First-principles data

With r2SCAN+rVV10 with HSE06 band edges, we obtain for Sn on Sb's site in orthorhombic BiSbSe3 (Pnma) (remark: further charges may be stable) an E_ZPL (electron capture, initial charge 0) of 0.85 eV, a structural relaxation energy after a defect of charge 0 captures an electron of 0.37 eV, an average phonon energy ⟨ħω⟩ for electron trapping at a defect of charge 0 of 15 meV, a S (Huang–Rhys, lower bound) for e⁻ capture at q = 0 of 24.6, a classical barrier for electron capture by multiphonon emission at a center of charge 0 of 0.16 eV and a peak photon energy emitted if electron capture by the 0 charge state is radiative of 0.48 eV.
With r2SCAN+rVV10 with HSE06 band edges, we obtain for F on Te's site in CsNaTe (P4/nmm) a ZPL position for hole capture by a center of charge 0 of 2.10 eV, a dFC (hole capture, initial charge state 0) of 0.46 eV, a ⟨ħω⟩ (h⁺ capture, initial q = 0) of 21 meV, a Huang–Rhys factor (lower bound) for hole capture in the 0 charge state of 21.6, a ΔEb (classical, nonradiative hole capture, q = 0) of 1.46 eV and an emission maximum assuming radiative hole capture by a center of charge 0 of 1.64 eV.
With r2SCAN+rVV10 with HSE06 band edges, we obtain for the S vacancy (V(S)) in triclinic SrSbS2F (P-1) (2i site at (0.22, 0.96, 0.19)) (remark: further charges may be stable) a ZPL position for hole capture by a center of charge +1 of 1.32 eV, a dFC (hole capture, initial charge state +1) of 1.08 eV, a ⟨ħω⟩ (h⁺ capture, initial q = +1) of 15 meV, a Huang–Rhys factor (lower bound) for hole capture in the +1 charge state of 72.0 and a ΔEb (classical, nonradiative hole capture, q = +1) of 0.01 eV.
With r2SCAN with HSE06 band edges, we obtain for Na incorporated on the K sublattice (Na(K)) in tetragonal potassium hydrogen difluoride an E_ZPL (electron capture, initial charge +1) of 6.64 eV, a structural relaxation energy after a defect of charge +1 captures an electron of 3.53 eV, an average phonon energy ⟨ħω⟩ for electron trapping at a defect of charge +1 of 70 meV, a S (Huang–Rhys, lower bound) for e⁻ capture at q = +1 of 50.7, a classical barrier for electron capture by multiphonon emission at a center of charge +1 of 0.69 eV and a peak photon energy emitted if electron capture by the +1 charge state is radiative of 3.11 eV.
With r2SCAN with HSE06 band edges, we obtain for interstitial H in KS2O3 (Cc) a ZPL position for hole capture by a center of charge -1 of 2.61 eV, a dFC (hole capture, initial charge state -1) of 0.78 eV, a ⟨ħω⟩ (h⁺ capture, initial q = -1) of 61 meV, a Huang–Rhys factor (lower bound) for hole capture in the -1 charge state of 12.8, a ΔEb (classical, nonradiative hole capture, q = -1) of 1.07 eV and an emission maximum assuming radiative hole capture by a center of charge -1 of 1.83 eV.
Calculations on O incorporated on the Sb sublattice (O(Sb)) in tetragonal Zr2Pt2GaSb (I-42d) with r2SCAN with HSE06 band edges (remark: further charges may be stable) yield a ZPL position for hole capture by a center of charge -2 of 0.99 eV, a dFC (hole capture, initial charge state -2) of 0.10 eV, a ⟨ħω⟩ (h⁺ capture, initial q = -2) of 23 meV, a Huang–Rhys factor (lower bound) for hole capture in the -2 charge state of 4.6, a ΔEb (classical, nonradiative hole capture, q = -2) of 1.91 eV and an emission maximum assuming radiative hole capture by a center of charge -2 of 0.89 eV.
With r2SCAN with HSE06 band edges, we obtain for C on N's site in InAlN2 (Pna21) (site 4a at 0.1 0.15 0.41) a ZPL position for hole capture by a center of charge -1 of 1.47 eV, a dFC (hole capture, initial charge state -1) of 0.41 eV, a ⟨ħω⟩ (h⁺ capture, initial q = -1) of 56 meV, a Huang–Rhys factor (lower bound) for hole capture in the -1 charge state of 7.3, a ΔEb (classical, nonradiative hole capture, q = -1) of 0.69 eV and an emission maximum assuming radiative hole capture by a center of charge -1 of 1.06 eV.
With DD-RSH-CAM, we obtain for Nb incorporated on the Hf sublattice (Nb(Hf)) in tetragonal ordered Hf0.75Zr0.25O2 (I-42m) (at (0, 0, 0), Wyckoff 2a) a ZPL position for hole capture by a center of charge 0 of 4.39 eV, a dFC (hole capture, initial charge state 0) of 1.20 eV, a ⟨ħω⟩ (h⁺ capture, initial q = 0) of 72 meV, a Huang–Rhys factor (lower bound) for hole capture in the 0 charge state of 16.7, a ΔEb (classical, nonradiative hole capture, q = 0) of 2.11 eV and an emission maximum assuming radiative hole capture by a center of charge 0 of 3.19 eV.
With r2SCAN+rVV10 with HSE06 band edges, we obtain for a Li interstitial defect (Li(i)) in hexagonal AcCl3 (actinium trichloride) (P6_3/m) (remark: further charges may be stable) a ZPL position for hole capture by a center of charge 0 of 5.82 eV, a dFC (hole capture, initial charge state 0) of 1.02 eV, a ⟨ħω⟩ (h⁺ capture, initial q = 0) of 19 meV, a Huang–Rhys factor (lower bound) for hole capture in the 0 charge state of 53.8, a ΔEb (classical, nonradiative hole capture, q = 0) of 5.64 eV and an emission maximum assuming radiative hole capture by a center of charge 0 of 4.80 eV.
Calculations on Ge vacancy in AgInGeTe4 (I-4) with r2SCAN+rVV10 with HSE06 band edges (remark: further charges may be stable) yield a ZPL position for hole capture by a center of charge -1 of 0.74 eV, a dFC (hole capture, initial charge state -1) of 0.27 eV, a ⟨ħω⟩ (h⁺ capture, initial q = -1) of 8 meV, a Huang–Rhys factor (lower bound) for hole capture in the -1 charge state of 35.9, a ΔEb (classical, nonradiative hole capture, q = -1) of 0.21 eV and an emission maximum assuming radiative hole capture by a center of charge -1 of 0.47 eV.
Calculations on the S vacancy (V(S)) in cubic ordered Cd0.75Zn0.25S (P-43m) with r2SCAN with HSE06 band edges yield an E_ZPL (electron capture, initial charge +1) of 1.63 eV, an average phonon energy ⟨ħω⟩ for electron trapping at a defect of charge +1 of 13 meV and a classical barrier for electron capture by multiphonon emission at a center of charge +1 of 0.04 eV.
Calculations on the O vacancy (V(O)) in orthorhombic SrZrO3 (SZO) (Pnma) (4c (0.48, 0.25, 0.57)) with HSE06 (remark: further charges may be stable) yield a ZPL position for hole capture by a center of charge +1 of 3.60 eV, a dFC (hole capture, initial charge state +1) of 1.02 eV, a ⟨ħω⟩ (h⁺ capture, initial q = +1) of 56 meV, a Huang–Rhys factor (lower bound) for hole capture in the +1 charge state of 18.4, a ΔEb (classical, nonradiative hole capture, q = +1) of 1.63 eV and an emission maximum assuming radiative hole capture by a center of charge +1 of 2.58 eV.
Calculations on the O vacancy (V(O)) in rhombohedral Sr7Zr(BO3)6 (R-3) (Wyckoff position 18f (0.01, 0.74, 0.8)) with r2SCAN with HSE06 band edges yield a ZPL position for hole capture by a center of charge +1 of 3.08 eV, a dFC (hole capture, initial charge state +1) of 2.34 eV, a ⟨ħω⟩ (h⁺ capture, initial q = +1) of 77 meV, a Huang–Rhys factor (lower bound) for hole capture in the +1 charge state of 30.4 and a ΔEb (classical, nonradiative hole capture, q = +1) of 0.06 eV.
With r2SCAN with HSE06 band edges, we obtain for the O self-interstitial (O(i)) in monoclinic Pr2(HPO3)3·H2O (P2_1/c) a ZPL position for hole capture by a center of charge -2 of 4.05 eV, a dFC (hole capture, initial charge state -2) of 1.76 eV, an emission maximum assuming radiative hole capture by a center of charge -2 of 2.30 eV and a photoluminescence linewidth at 300 K for recombination of a valence-band hole with the defect in charge state -2 of 0.81 eV.
Calculations on P incorporated on the S sublattice (P(S)) in monoclinic TiS3 (titanium trisulfide) (P2_1/m) (at (0.03, 0.25, 0.82) on a 2e lattice site) with r2SCAN+rVV10 with HSE06 band edges yield an E_ZPL (electron capture, initial charge 0) of 0.56 eV, a structural relaxation energy after a defect of charge 0 captures an electron of 0.24 eV, an average phonon energy ⟨ħω⟩ for electron trapping at a defect of charge 0 of 35 meV, a S (Huang–Rhys, lower bound) for e⁻ capture at q = 0 of 6.8, a classical barrier for electron capture by multiphonon emission at a center of charge 0 of 0.11 eV and a peak photon energy emitted if electron capture by the 0 charge state is radiative of 0.33 eV.
With r2SCAN with HSE06 band edges, we obtain for antisite Mo on the Tm sublattice (Mo(Tm)) in monoclinic TmMoO4F (C2/m) (remark: further charges may be stable) an E_ZPL (electron capture, initial charge +2) of 2.90 eV, a structural relaxation energy after a defect of charge +2 captures an electron of 0.76 eV, an average phonon energy ⟨ħω⟩ for electron trapping at a defect of charge +2 of 88 meV, a S (Huang–Rhys, lower bound) for e⁻ capture at q = +2 of 8.6, a classical barrier for electron capture by multiphonon emission at a center of charge +2 of 1.51 eV and a peak photon energy emitted if electron capture by the +2 charge state is radiative of 2.14 eV.
With r2SCAN+rVV10 with HSE06 band edges, we obtain for S vacancy in BaPdS2 (Cmcm) (remark: further charges may be stable) an E_ZPL (electron capture, initial charge +1) of 0.63 eV, a structural relaxation energy after a defect of charge +1 captures an electron of 0.33 eV, an average phonon energy ⟨ħω⟩ for electron trapping at a defect of charge +1 of 25 meV, a S (Huang–Rhys, lower bound) for e⁻ capture at q = +1 of 13.2 and a classical barrier for electron capture by multiphonon emission at a center of charge +1 of 0.07 eV.
Calculations on antisite Al on the In sublattice (Al(In)) in rhombohedral ordered In1.5Al0.5O3 (R-3) with r2SCAN with HSE06 band edges (remark: further charges may be stable) yield an E_ZPL (electron capture, initial charge +1) of 2.58 eV, a structural relaxation energy after a defect of charge +1 captures an electron of 1.12 eV, an average phonon energy ⟨ħω⟩ for electron trapping at a defect of charge +1 of 57 meV, a S (Huang–Rhys, lower bound) for e⁻ capture at q = +1 of 19.7, a classical barrier for electron capture by multiphonon emission at a center of charge +1 of 0.48 eV and a peak photon energy emitted if electron capture by the +1 charge state is radiative of 1.47 eV.
Calculations on Cl incorporated on the O sublattice (Cl(O)) in monoclinic Rb2(OH)Br (P2_1/m) with r2SCAN+rVV10 with HSE06 band edges yield a ZPL position for hole capture by a center of charge 0 of 3.32 eV and a dFC (hole capture, initial charge state 0) of 3.19 eV.
With r2SCAN+rVV10 with HSE06 band edges, we obtain for F on S's site in BaTeS3 (Pnma) (site 8d at 0.12 0.51 0.84) a ZPL position for hole capture by a center of charge 0 of 1.41 eV and a dFC (hole capture, initial charge state 0) of 1.33 eV.
With r2SCAN with HSE06 band edges, we obtain for the Zn vacancy (V(Zn)) in orthorhombic Zn7P10 (Fdd2) (16b position, fractional coordinates 0.11, 0.29, 0.67) (remark: further charges may be stable) an E_ZPL (electron capture, initial charge -1) of 1.21 eV, a structural relaxation energy after a defect of charge -1 captures an electron of 0.38 eV, an average phonon energy ⟨ħω⟩ for electron trapping at a defect of charge -1 of 18 meV, a S (Huang–Rhys, lower bound) for e⁻ capture at q = -1 of 20.9, a classical barrier for electron capture by multiphonon emission at a center of charge -1 of 0.45 eV and a peak photon energy emitted if electron capture by the -1 charge state is radiative of 0.83 eV.
With r2SCAN+rVV10 with HSE06 band edges, we obtain for Ta on Cd's site in wurtzite CdSe (P63mc) (remark: further charges may be stable) an E_ZPL (electron capture, initial charge +3) of 0.94 eV, a structural relaxation energy after a defect of charge +3 captures an electron of 0.24 eV, an average phonon energy ⟨ħω⟩ for electron trapping at a defect of charge +3 of 22 meV, a S (Huang–Rhys, lower bound) for e⁻ capture at q = +3 of 11.0, a classical barrier for electron capture by multiphonon emission at a center of charge +3 of 0.50 eV and a peak photon energy emitted if electron capture by the +3 charge state is radiative of 0.70 eV.
Calculations on Mg incorporated on the Y sublattice (Mg(Y)) in tetragonal Y4Si2O7S3 (I4_1/amd) (16h site at (0, 0.01, 0.34)) with r2SCAN with HSE06 band edges (remark: further charges may be stable) yield an E_ZPL (electron capture, initial charge 0) of 2.60 eV, a structural relaxation energy after a defect of charge 0 captures an electron of 0.79 eV, an average phonon energy ⟨ħω⟩ for electron trapping at a defect of charge 0 of 58 meV, a classical barrier for electron capture by multiphonon emission at a center of charge 0 of 1.05 eV, a peak photon energy emitted if electron capture by the 0 charge state is radiative of 1.82 eV and a FWHM at 300 K of the luminescence from electron capture by a centre of charge 0 of 0.56 eV.
With r2SCAN with HSE06 band edges, we obtain for Mg incorporated on the Al sublattice (Mg(Al)) in grossular (Ca3Al2Si3O12) (remark: further charges may be stable) an E_ZPL (electron capture, initial charge 0) of 5.61 eV, a structural relaxation energy after a defect of charge 0 captures an electron of 1.29 eV, an average phonon energy ⟨ħω⟩ for electron trapping at a defect of charge 0 of 75 meV, a S (Huang–Rhys, lower bound) for e⁻ capture at q = 0 of 17.1, a classical barrier for electron capture by multiphonon emission at a center of charge 0 of 3.63 eV and a peak photon energy emitted if electron capture by the 0 charge state is radiative of 4.32 eV.